[r2SCAN+U shifted to the HSE06 gap] monoclinic Sr2CrSnO6 in C2/m, No. 12: calculated absorption edge offset above E_g = 0.32 eV, threshold energy for direct absorption of 10 per micrometer = 3.30 eV, direct absorption coefficient at 589 nm = 0.027 per μm, photovoltaic efficiency limit of a 0.5 μm film from direct optical transitions = 12.1 %